When CeIrGe3 in I4mm is calculated with r2SCAN, the elastic tensor component C<sub>11</sub> is 197 GPa, the elastic tensor component C<sub>12</sub> is 58.8 GPa, the elastic tensor component C<sub>13</sub> is 75.4 GPa, the elastic tensor component C<sub>33</sub> is 187 GPa, the elastic tensor component C<sub>44</sub> is 43.1 GPa and the elastic tensor component C<sub>66</sub> is 53.2 GPa.

We ran r2SCAN on triclinic Mg<sub>5</sub>In<sub>6</sub> in P-1 and found that its elastic tensor component C<sub>44</sub> is 20.9 GPa, its elastic tensor component C<sub>55</sub> is 18.3 GPa, its elastic tensor component C<sub>66</sub> is 16.8 GPa, its elastic tensor component C<sub>14</sub> is -0.1 GPa, its elastic tensor component C<sub>15</sub> is 0.3 GPa and its elastic tensor component C<sub>16</sub> is -0.2 GPa.

When Ca2BiF in P21/c is calculated with r2SCAN+rVV10, the elastic tensor component C<sub>11</sub> is 107 GPa, the elastic tensor component C<sub>12</sub> is 29.7 GPa, the elastic tensor component C<sub>13</sub> is 21.1 GPa, the elastic tensor component C<sub>22</sub> is 84.7 GPa, the elastic tensor component C<sub>23</sub> is 26.5 GPa and the elastic tensor component C<sub>33</sub> is 60.9 GPa.

We ran r2SCAN+rVV10 on triclinic C<sub>14</sub>H<sub>30</sub>N<sub>4</sub>O<sub>10</sub> in P-1 and found that its elastic tensor component C<sub>44</sub> is 7.6 GPa, its elastic tensor component C<sub>55</sub> is 11.7 GPa, its elastic tensor component C<sub>66</sub> is 10.8 GPa, its elastic tensor component C<sub>14</sub> is 0.5 GPa, its elastic tensor component C<sub>15</sub> is 3.7 GPa and its elastic tensor component C<sub>16</sub> is 7.1 GPa.

When orthorhombic TbNiGa<sub>4</sub> in Cmcm is calculated with r2SCAN, the elastic tensor component C<sub>44</sub> is 44.2 GPa, the elastic tensor component C<sub>55</sub> is 71.3 GPa and the elastic tensor component C<sub>66</sub> is 51.9 GPa.

When Pt2ZrIn in Fm-3m is calculated with r2SCAN, the elastic tensor component C<sub>11</sub> is 185 GPa, the elastic tensor component C<sub>12</sub> is 169 GPa and the elastic tensor component C<sub>44</sub> is 46.0 GPa.

When cubic Hf<sub>3</sub>Zn<sub>3</sub>C in Fd-3m is calculated with r2SCAN, the elastic tensor component C<sub>11</sub> is 268 GPa, the elastic tensor component C<sub>12</sub> is 83.1 GPa and the elastic tensor component C<sub>44</sub> is 94.5 GPa.

When tetragonal Ba<sub>2</sub>IrSbN in P4/mmm is calculated with r2SCAN+rVV10, the elastic tensor component C<sub>11</sub> is 96.3 GPa, the elastic tensor component C<sub>12</sub> is 28.6 GPa, the elastic tensor component C<sub>13</sub> is 24.6 GPa, the elastic tensor component C<sub>33</sub> is 337 GPa, the elastic tensor component C<sub>44</sub> is 21.6 GPa and the elastic tensor component C<sub>66</sub> is 22.5 GPa.

We ran r2SCAN on orthorhombic NbPt<sub>2</sub>Cu in Pmmn and found that its elastic tensor component C<sub>11</sub> is 377 GPa, its elastic tensor component C<sub>12</sub> is 132 GPa, its elastic tensor component C<sub>13</sub> is 191 GPa, its elastic tensor component C<sub>22</sub> is 449 GPa, its elastic tensor component C<sub>23</sub> is 158 GPa and its elastic tensor component C<sub>33</sub> is 389 GPa.

When triclinic C<sub>7</sub>H<sub>8</sub>MnN<sub>4</sub>O<sub>3</sub> in P-1 is calculated with r2SCAN+rVV10, the elastic tensor component C<sub>45</sub> is 2.6 GPa, the elastic tensor component C<sub>46</sub> is 4.0 GPa and the elastic tensor component C<sub>56</sub> is -1.9 GPa.

We ran r2SCAN+U on triclinic MgNb<sub>4</sub>VO<sub>12</sub> in P1 and found that its elastic tensor component C<sub>44</sub> is 61.8 GPa, its elastic tensor component C<sub>55</sub> is 66.7 GPa, its elastic tensor component C<sub>66</sub> is 32.9 GPa, its elastic tensor component C<sub>14</sub> is 9.4 GPa, its elastic tensor component C<sub>15</sub> is 1.3 GPa and its elastic tensor component C<sub>16</sub> is -1.1 GPa.

We ran r2SCAN+rVV10 on tetragonal Cu<sub>2</sub>GaSnTe<sub>4</sub> in I-42m and found that its elastic tensor component C<sub>11</sub> is 65.9 GPa, its elastic tensor component C<sub>12</sub> is 42.5 GPa, its elastic tensor component C<sub>13</sub> is 43.6 GPa, its elastic tensor component C<sub>33</sub> is 62.7 GPa, its elastic tensor component C<sub>44</sub> is 16.2 GPa and its elastic tensor component C<sub>66</sub> is 7.3 GPa.